{"formula": "La11Fe4Ga9", "sg": "Cmmm", "xc": "r2SCAN meta-GGA", "hull distance [meV per atom]": 185, "crystal binding energy relative to isolated atoms [eV/atom]": 3.99, "Fermi-level density of states [per eV per atom]": 0.75, "γ_band [mJ/(mol K²)]": 42.5, "mass density [g/cc]": 6.68}
{"formula": "Mg3Pd2Sn", "sg": "P4/mmm", "xc": "r2SCAN meta-GGA", "hull distance [meV per atom]": 43, "crystal binding energy relative to isolated atoms [eV/atom]": 3.28, "Fermi-level density of states [per eV per atom]": 0.34, "γ_band [mJ/(mol K²)]": 4.80, "mass density [g/cc]": 6.13, "formation energy with SOC [eV/atom]": -0.516}
{"formula": "Sr2Pd6AuSb", "sg": "C2/m", "xc": "r2SCAN meta-GGA", "hull distance [meV per atom]": 87, "crystal binding energy relative to isolated atoms [eV/atom]": 3.96, "Fermi-level density of states [per eV per atom]": 0.36, "γ_band [mJ/(mol K²)]": 8.5, "mass density [g/cc]": 8.59, "formation energy with SOC [eV/atom]": -0.547}
{"formula": "Ba2RhZrO6", "sg": "Fm-3m", "xc": "r2SCAN meta-GGA", "hull distance [meV per atom]": 16, "crystal binding energy relative to isolated atoms [eV/atom]": 5.96, "Fermi-level density of states [per eV per atom]": 0.40, "γ_band [mJ/(mol K²)]": 9.5, "mass density [g/cc]": 6.84}
{"formula": "Zr2Nb4C3As3", "sg": "C2/c", "xc": "r2SCAN meta-GGA", "hull distance [meV per atom]": 9, "crystal binding energy relative to isolated atoms [eV/atom]": 6.61, "Fermi-level density of states [per eV per atom]": 0.25, "γ_band [mJ/(mol K²)]": 7.0, "mass density [g/cc]": 7.53}
{"formula": "Sr6Ca2CuCo7O24", "sg": "P1", "xc": "r²SCAN+U", "hull distance [meV per atom]": 94, "Fermi-level density of states [per eV per atom]": 0.22, "γ_band [mJ/(mol K²)]": 20.4, "mass density [g/cc]": 5.47}
{"formula": "SrScSi", "sg": "P4/nmm", "xc": "r2SCAN meta-GGA", "hull distance [meV per atom]": 47, "crystal binding energy relative to isolated atoms [eV/atom]": 4.07, "Fermi-level density of states [per eV per atom]": 0.12, "γ_band [mJ/(mol K²)]": 0.84, "mass density [g/cc]": 3.27}
{"formula": "CrPd3Cu2", "sg": "Cmmm", "xc": "r2SCAN meta-GGA", "hull distance [meV per atom]": 1, "crystal binding energy relative to isolated atoms [eV/atom]": 4.06, "Fermi-level density of states [per eV per atom]": 0.55, "γ_band [mJ/(mol K²)]": 7.74, "mass density [g/cc]": 10.08}
{"formula": "YFeBN", "sg": "P4/nmm", "xc": "r2SCAN meta-GGA", "hull distance [meV per atom]": 41, "crystal binding energy relative to isolated atoms [eV/atom]": 6.03, "Fermi-level density of states [per eV per atom]": 0.40, "γ_band [mJ/(mol K²)]": 3.80, "mass density [g/cc]": 6.09}
{"formula": "La2Y2Ru", "sg": "C2/m", "xc": "r2SCAN meta-GGA", "hull distance [meV per atom]": 66, "crystal binding energy relative to isolated atoms [eV/atom]": 4.65, "Fermi-level density of states [per eV per atom]": 0.93, "γ_band [mJ/(mol K²)]": 11.00, "mass density [g/cc]": 5.75}
{"formula": "Ho3Cu4Ge4", "sg": "Immm", "xc": "r2SCAN meta-GGA", "hull distance [meV per atom]": 0.0, "Fermi-level density of states [per eV per atom]": 0.19, "γ_band [mJ/(mol K²)]": 4.8, "mass density [g/cc]": 9.14}
{"formula": "Sr2CoGe2", "sg": "C2/m", "xc": "r2SCAN meta-GGA", "hull distance [meV per atom]": 153, "crystal binding energy relative to isolated atoms [eV/atom]": 3.64, "Fermi-level density of states [per eV per atom]": 0.31, "γ_band [mJ/(mol K²)]": 3.60, "mass density [g/cc]": 5.14}
{"formula": "CuAg9", "sg": "P4/mmm", "xc": "r2SCAN meta-GGA", "hull distance [meV per atom]": 26, "crystal binding energy relative to isolated atoms [eV/atom]": 2.95, "Fermi-level density of states [per eV per atom]": 0.26, "γ_band [mJ/(mol K²)]": 6.2, "mass density [g/cc]": 10.28}
{"formula": "Cu15Zn", "sg": "P4/mmm", "xc": "r2SCAN meta-GGA", "hull distance [meV per atom]": 1, "crystal binding energy relative to isolated atoms [eV/atom]": 3.76, "Fermi-level density of states [per eV per atom]": 0.29, "γ_band [mJ/(mol K²)]": 10.7, "mass density [g/cc]": 9.15}
{"formula": "PrBe13", "sg": "Fm-3c", "xc": "r2SCAN meta-GGA", "hull distance [meV per atom]": 0.0, "Fermi-level density of states [per eV per atom]": 0.19, "γ_band [mJ/(mol K²)]": 6.2, "mass density [g/cc]": 3.10, "experiment": "density 3.076 g/cm³ (X-ray density)"}
{"formula": "CsAg4Cl7", "sg": "Immm", "xc": "r²SCAN+rVV10", "hull distance [meV per atom]": 16, "crystal binding energy relative to isolated atoms [eV/atom]": 2.85, "Fermi-level density of states [per eV per atom]": 0.53, "γ_band [mJ/(mol K²)]": 15.0, "mass density [g/cc]": 4.60}
{"formula": "ZrVPd6", "sg": "P4/mmm", "xc": "r2SCAN meta-GGA", "hull distance [meV per atom]": 6, "crystal binding energy relative to isolated atoms [eV/atom]": 4.93, "Fermi-level density of states [per eV per atom]": 0.28, "γ_band [mJ/(mol K²)]": 5.20, "mass density [g/cc]": 10.56}
{"formula": "ZrIrPt2", "sg": "P4/mmm", "xc": "r2SCAN meta-GGA", "hull distance [meV per atom]": 29, "crystal binding energy relative to isolated atoms [eV/atom]": 7.03, "Fermi-level density of states [per eV per atom]": 0.67, "γ_band [mJ/(mol K²)]": 6.32, "mass density [g/cc]": 17.54, "formation energy with SOC [eV/atom]": -0.961}
{"formula": "Fe2IrPt5", "sg": "Pbam", "xc": "r2SCAN meta-GGA", "hull distance [meV per atom]": 13, "crystal binding energy relative to isolated atoms [eV/atom]": 5.86, "Fermi-level density of states [per eV per atom]": 0.64, "γ_band [mJ/(mol K²)]": 12.08, "mass density [g/cc]": 18.32, "formation energy with SOC [eV/atom]": -0.238}
{"formula": "BiCuRuO5", "sg": "C2/c", "xc": "r2SCAN meta-GGA", "hull distance [meV per atom]": 103, "crystal binding energy relative to isolated atoms [eV/atom]": 4.32, "Fermi-level density of states [per eV per atom]": 0.06, "γ_band [mJ/(mol K²)]": 1.20, "mass density [g/cc]": 7.20, "formation energy with SOC [eV/atom]": -0.931}
{"formula": "Zr5RuSb3", "sg": "P63/mcm", "xc": "r2SCAN meta-GGA", "hull distance [meV per atom]": 82, "crystal binding energy relative to isolated atoms [eV/atom]": 5.43, "Fermi-level density of states [per eV per atom]": 0.94, "γ_band [mJ/(mol K²)]": 19.98, "mass density [g/cc]": 7.98, "formation energy with SOC [eV/atom]": -0.722}
{"formula": "SrRuIn4", "sg": "Cmcm", "xc": "r2SCAN meta-GGA", "hull distance [meV per atom]": 123, "crystal binding energy relative to isolated atoms [eV/atom]": 3.24, "Fermi-level density of states [per eV per atom]": 0.68, "γ_band [mJ/(mol K²)]": 9.66, "mass density [g/cc]": 7.32}
{"formula": "LaGaSn2", "sg": "P4/mmm", "xc": "r2SCAN meta-GGA", "hull distance [meV per atom]": 53, "crystal binding energy relative to isolated atoms [eV/atom]": 3.88, "Fermi-level density of states [per eV per atom]": 0.36, "γ_band [mJ/(mol K²)]": 3.40, "mass density [g/cc]": 7.18, "formation energy with SOC [eV/atom]": -0.557}
{"formula": "LiSc3Br8", "sg": "R-3m", "xc": "r²SCAN+rVV10", "hull distance [meV per atom]": 0.0, "crystal binding energy relative to isolated atoms [eV/atom]": 4.01, "Fermi-level density of states [per eV per atom]": 0.24, "γ_band [mJ/(mol K²)]": 6.8, "mass density [g/cc]": 4.04}
{"formula": "MgTi2Pd9", "sg": "P4/mmm", "xc": "r2SCAN meta-GGA", "hull distance [meV per atom]": 0.0, "crystal binding energy relative to isolated atoms [eV/atom]": 4.62, "Fermi-level density of states [per eV per atom]": 0.57, "γ_band [mJ/(mol K²)]": 16.2, "mass density [g/cc]": 10}
{"formula": "Hf2TiNiPd3As4", "sg": "Pm", "xc": "r2SCAN meta-GGA", "hull distance [meV per atom]": 19, "crystal binding energy relative to isolated atoms [eV/atom]": 4.97, "Fermi-level density of states [per eV per atom]": 0.11, "γ_band [mJ/(mol K²)]": 3.0, "mass density [g/cc]": 9.66, "formation energy with SOC [eV/atom]": -0.798}
{"formula": "Ca2LaPd9", "sg": "R-3m", "xc": "r2SCAN meta-GGA", "hull distance [meV per atom]": 0.0, "crystal binding energy relative to isolated atoms [eV/atom]": 4.42, "Fermi-level density of states [per eV per atom]": 0.59, "γ_band [mJ/(mol K²)]": 16.6, "mass density [g/cc]": 8.78}
{"formula": "Ca2Au5Zn5", "sg": "Pmmm", "xc": "r2SCAN meta-GGA", "hull distance [meV per atom]": 17, "crystal binding energy relative to isolated atoms [eV/atom]": 2.88, "Fermi-level density of states [per eV per atom]": 0.37, "γ_band [mJ/(mol K²)]": 10.6, "mass density [g/cc]": 10.32, "formation energy with SOC [eV/atom]": -0.504}
{"formula": "Ir3Al4", "sg": "R-3m", "xc": "r2SCAN meta-GGA", "hull distance [meV per atom]": 49, "crystal binding energy relative to isolated atoms [eV/atom]": 6.03, "Fermi-level density of states [per eV per atom]": 0.44, "γ_band [mJ/(mol K²)]": 7.21, "mass density [g/cc]": 10.97, "formation energy with SOC [eV/atom]": -0.901}
{"formula": "YNiRh", "sg": "Imma", "xc": "r2SCAN meta-GGA", "hull distance [meV per atom]": 22, "crystal binding energy relative to isolated atoms [eV/atom]": 5.34, "Fermi-level density of states [per eV per atom]": 0.92, "γ_band [mJ/(mol K²)]": 6.54, "mass density [g/cc]": 8.51}
{"formula": "MgNi4Ga3", "sg": "R-3m", "xc": "r2SCAN meta-GGA", "hull distance [meV per atom]": 24, "crystal binding energy relative to isolated atoms [eV/atom]": 3.96, "Fermi-level density of states [per eV per atom]": 0.41, "γ_band [mJ/(mol K²)]": 7.68, "mass density [g/cc]": 7.93}
{"formula": "Sr3CuZn2", "sg": "Pnma", "xc": "r2SCAN meta-GGA", "hull distance [meV per atom]": 20, "crystal binding energy relative to isolated atoms [eV/atom]": 2.18, "Fermi-level density of states [per eV per atom]": 0.57, "γ_band [mJ/(mol K²)]": 8.10, "mass density [g/cc]": 4.10}